AM05 run on scheelite-type BaWO4 finished: elastic constant C33 = 78.2 GPa, elastic constant C44 = 25.5 GPa, elastic constant C66 = 31.5 GPa
RPBE run on bcc Ta finished: elastic constant C33 = 253 GPa, elastic constant C44 = 75.3 GPa, elastic constant C66 = 75.3 GPa; vs lab value: C44 = 82.55 GPa (cubic, single crystal, 298 K)
GGA-PBEsol run on TiMo4Ge3 in I4/mmm, no. 139, cell parameters taken from TiRu4Ge3 finished: elastic constant C33 = 334.7 GPa, elastic constant C44 = 142.6 GPa, VRH Poisson's ratio = 0.386, aggregate compressional wave velocity V_P = 6.337 km/s, shear sound speed (polycrystalline) = 2.728 km/s, θ_D from the mean sound velocity = 385.0 K
PBE0 run on nichromite (NiCr2O4) finished: elastic constant C33 = 260 GPa, elastic constant C44 = 87.3 GPa, elastic constant C66 = 87.3 GPa; vs lab value: C44 = 83.5 GPa (spinel)